Simulation summary

DFT (r2SCAN) predicts that orthorhombic Al3Ba [Pmma] has a states at the Fermi level per eV per atom of its element (Ba 5d) of 0.34 and a states at the Fermi level per eV per atom of its element (Al 3p) of 0.20.

DFT (r2SCAN) predicts that orthorhombic Pd2NiS2 [Ibam] has a states at the Fermi level per eV per atom of its element (Ni 3d) of 0.86, a states at the Fermi level per eV per atom of its element (Pd 4d) of 0.51 and a states at the Fermi level per eV per atom of its element (S 3p) of 0.53.

DFT (r2SCAN) gives Ti5PtZn2 [I4/mmm] a states at the Fermi level per eV per atom of its element (Ti 3d) of 1.06, a states at the Fermi level per eV per atom of its element (Pt 5d) of 0.26 and a states at the Fermi level per eV per atom of its element (Zn 3d) of 0.021.

DFT (r2SCAN) predicts that cubic SnCu3 [Pm-3m] has a states at the Fermi level per eV per atom of its element (Cu 3d) of 0.090, a states at the Fermi level per eV per atom of its element (Sn 5s) of 0.098 and a states at the Fermi level per eV per atom of its element (Sn 5p) of 0.45.

r2SCAN+rVV10 gives monoclinic VCo2Te6 [C2/m] a states at the Fermi level per eV per atom of its element (Co 3d) of 0.38, a states at the Fermi level per eV per atom of its element (V 3d) of 1.00, a states at the Fermi level per eV per atom of its element (Te 5s) of 0.007 and a states at the Fermi level per eV per atom of its element (Te 5p) of 0.25.

DFT (r2SCAN) gives monoclinic GaMg2Ca8 [C2/m] a states at the Fermi level per eV per atom of its element (Ca 3d) of 0.76, a states at the Fermi level per eV per atom of its element (Ga 4s) of 0.016 and a states at the Fermi level per eV per atom of its element (Ga 4p) of 0.72.

DFT (r2SCAN) predicts that orthorhombic In4Pd4Sr3 [Immm] has a states at the Fermi level per eV per atom of its element (Sr 4d) of 0.31, a states at the Fermi level per eV per atom of its element (Pd 4d) of 0.16, a states at the Fermi level per eV per atom of its element (In 5s) of 0.058 and a states at the Fermi level per eV per atom of its element (In 5p) of 0.60.

r2SCAN+rVV10 predicts that monoclinic InBa6N [C2/m] has a states at the Fermi level per eV per atom of its element (Ba 5d) of 0.52, a states at the Fermi level per eV per atom of its element (In 5s) of 0.008, a states at the Fermi level per eV per atom of its element (In 5p) of 0.69 and a states at the Fermi level per eV per atom of its element (N 2p) of 0.059.

DFT (r2SCAN) predicts that tetragonal SnZrHf2 [P4/mmm] has a states at the Fermi level per eV per atom of its element (Hf 5d) of 0.72, a states at the Fermi level per eV per atom of its element (Zr 4d) of 1.10, a states at the Fermi level per eV per atom of its element (Sn 5s) of 0.017 and a states at the Fermi level per eV per atom of its element (Sn 5p) of 0.32.

DFT (r2SCAN) gives tetragonal PtCr3N [P-4m2] a states at the Fermi level per eV per atom of its element (Cr 3d) of 0.85, a states at the Fermi level per eV per atom of its element (Pt 5d) of 0.32 and a states at the Fermi level per eV per atom of its element (N 2p) of 0.25.

DFT (r2SCAN) gives Mg2Sn [Pnma] a states at the Fermi level per eV per atom of its element (Sn 5s) of 0.012 and a states at the Fermi level per eV per atom of its element (Sn 5p) of 0.39.

DFT (r2SCAN) gives Zr3Ru2Si4 [C2/m] a states at the Fermi level per eV per atom of its element (Zr 4d) of 0.62, a states at the Fermi level per eV per atom of its element (Ru 4d) of 0.57 and a states at the Fermi level per eV per atom of its element (Si 3p) of 0.15.

DFT (r2SCAN) predicts that monoclinic Al5Ag6 [Cm] has a states at the Fermi level per eV per atom of its element (Ag 4d) of 0.060 and a states at the Fermi level per eV per atom of its element (Al 3p) of 0.32.

r2SCAN+U+rVV10 gives monoclinic MnCuRb2I6 [Cm] a states at the Fermi level per eV per atom of its element (Cu 3d) of 0.22, a states at the Fermi level per eV per atom of its element (Mn 3d) of 0.060 and a states at the Fermi level per eV per atom of its element (I 5p) of 0.11.

DFT (r2SCAN) predicts that tetragonal Pd4CrV [P4/mmm] has a states at the Fermi level per eV per atom of its element (V 3d) of 1.82, a states at the Fermi level per eV per atom of its element (Cr 3d) of 1.25 and a states at the Fermi level per eV per atom of its element (Pd 4d) of 0.61.

DFT (r2SCAN) predicts that tetragonal Sn3La4Sr2O2 [I4/mmm] has a states at the Fermi level per eV per atom of its element (Sr 4d) of 0.072, a states at the Fermi level per eV per atom of its element (La 5d) of 0.19, a states at the Fermi level per eV per atom of its element (La 4f) of 0.045, a states at the Fermi level per eV per atom of its element (Sn 5s) of 0.005, a states at the Fermi level per eV per atom of its element (Sn 5p) of 0.33 and a states at the Fermi level per eV per atom of its element (O 2p) of 0.007.